Calculated properties

Q: What does DFT-r2SCAN give for K2CdSiTe4 in I-42m?
A: The unit cell volume is 539.0 Å³ and the number of formula units Z is 2.